According to r²SCAN+rVV10, Ag(O2)F in Cmcm has a stiffness coefficient c11 of 86.6 GPa, a stiffness coefficient c12 of -4.2 GPa, a stiffness coefficient c13 of 1.4 GPa, a stiffness coefficient c22 of 20.8 GPa, a stiffness coefficient c23 of 16.8 GPa and a stiffness coefficient c33 of 30.2 GPa.
At the PBEsol level, ScAu5Si in P4/mmm shows a lowest zone-center optical phonon frequency (negative if imaginary) of 55.88 cm^-1, a 300 K lattice-scattering resistivity in the basal plane of 16.31 μΩ cm, a 300 K lattice-scattering resistivity along c of 17.88 μΩ cm, an electron-phonon interaction constant lambda of 0.484 and an electron mean free path at room temperature of 6.628 nm.
According to r2SCAN, Ta4ZnB in P4/mcc has a L* of 79, an a* coordinate in CIELAB color space of 1, a b* (CIELAB color) of 3 and a CIELAB chroma of 3.
At the r2SCAN level, Mn7Fe2O6 in C2/m shows a density of states N(E) averaged over approximately EF ± 0.4 eV of 0.331 states/eV per atom, a spin polarisation in the vicinity of the Fermi level of -19.39 % and a largest on-site spin moment of 3.789 Bohr magnetons.
According to r²SCAN+rVV10, C16H13Cl5CoN4 in P-1 has a volume magnetization μ0M of 0.079 T.
According to r2SCAN, the (010) surface of Sr2Ag(AsO4)2 in C2/m (ending in half a plane of O over Sr2AgAs2O4, from the bulk band edges) has a CBM depth below vacuum of 6.0 eV.
At the r2SCAN level, BaVO3 in Pm-3m shows a largest site-resolved magnetic moment of 0.87 Bohr magnetons, a volume magnetization μ0M of 0.19 T, a magnitude of the spin polarization at the Fermi level of 100 % and a ferromagnetic stabilization energy relative to the lowest competing magnetic order of 13 meV per magnetic atom.
According to r2SCAN, YbBe2H6 in P-1 has a fraction of incident sunlight absorbed by an opaque specimen of 86 %, a luminous transmittance T_lum for a 10 nm thin film of 85 %, a width of the energy range where the principal components of Re ε differ in sign of 0.00 eV and an average imaginary part of the interband relative permittivity (800–2500 nm) of 3.5.
At the PBEsol level, MgBeZnSe3 in P3m1 shows a V/N of 22 Å³ per atom.
According to r2SCAN, Mg5In6Ga in Immm has an indium 5s occupation number per atom of 1.4, an EF-referenced center of mass of the occupied In 5s partial DOS of -5.32 eV, an indium 5p occupation number per atom of 2.6, an EF-referenced center of mass of the occupied In 5p partial DOS of -3.16 eV, a gallium 4s occupation number per atom of 1.5 and an EF-referenced center of mass of the occupied Ga 4s partial DOS of -5.15 eV.
At the r²SCAN+rVV10 level, In2SnTe2 in C2/m shows a L* of 83, an a* coordinate in CIELAB color space of 0.00, a b* (CIELAB color) of 0.00 and a CIELAB chroma of 1.
According to HSE06+SOC, electrons in Cu2ZnSiTeS3 in Cm has a maximum power factor per unit relaxation time (PF/τ) for Seebeck magnitudes ≥ 100 μV/K at room temperature of 2.8 ×10¹⁰ W/(m K² s), a maximum power factor per unit relaxation time (PF/τ) for Seebeck magnitudes ≥ 100 μV/K at 600 K of 14 ×10¹⁰ W/(m K² s) and a maximum power factor per unit relaxation time (PF/τ) for Seebeck magnitudes ≥ 100 μV/K at 900 K of 39 ×10¹⁰ W/(m K² s).
At the r²SCAN+rVV10 level, Ni4AgPdSn8 in C2/m shows a density of states N(E) averaged over approximately EF ± 0.4 eV of 0.329 states/eV per atom and a formation energy referenced to the R-3m phases of Ni2AgSn4 and Ni2PdSn4 of -0.206 meV atom⁻¹.
At the r²SCAN+rVV10 level, monolayer α-In2Se3 (tetrahedral In down) on Ti(10-10) (remark: the sheet didn't stay whole) shows a work per unit area to rigidly separate the interface of 6.335 J m⁻², an interlayer distance of 0.958 angstrom, a work function Φ of the contact of 3.679 eV and a ΔE_vac on adding the sheet of 1.755 eV.
According to r2SCAN, a sulfur substitutional on chlorine (SCl) (6-fold site) in RbCl2 in I4/mmm (1 in 20) has a substitution energy of 2.4 eV.
At the r2SCAN level, CaY2Co in P4/mmm shows a DOS at EF of 0.51 per eV per atom.